Computed values

- In₃Cr₄F₁₂ [R3̄m]: r²SCAN+U density ρ 4.57 g/cc, energy relative to the most stable decomposition products 121 meV per atom
- ordered Sc₀.₅In₀.₅N [P4/mmm]: DFT-r2SCAN (remark: doubtful) m_h* (harmonic average over directions) 0.532 m_e
- Li₂Sm₂CS₂ [R3̄m]: DFT-PBE density ρ 5.06 g/cc, energy relative to the most stable decomposition products -11 meV per atom
- Na₃SnSb₃Te₇ [R3]: r²SCAN+rVV10 V/N 31.2 A^3/atom